crystal  space group  case  theory  average Mössbauer isomer shift (IS) referenced to ruthenium metal [mm/s]
FeRu5Al6  #71  Ru-99 Mossbauer data  DFT-r2SCAN  -0.42
La8Ru3Ir  Cm  99Ru Mössbauer spectrum  DFT-r2SCAN  0.13
Nb13Ru3  #38  Ru-99 Mossbauer data  DFT-r2SCAN  0.01
Ca2Ru3Ir2B4  #69  Ru-99 Mossbauer data  DFT-r2SCAN  -0.13
TiV3Ru4  #47  Ru-99 Mossbauer data  DFT-r2SCAN  0.06
YRuAl  Pnma  99Ru Mössbauer spectrum  DFT-r2SCAN  0.03